Computed values

## Zn3NiTe5 (Pm)
r²SCAN+rVV10 results
density: 6.21 g/cc
decomposition energy ΔE_d (compound minus competing phases): 44 meV atom⁻¹
cohesion energy: 2.89 eV atom⁻¹
total density of states (TDOS) at E_F: 0.18 per eV per atom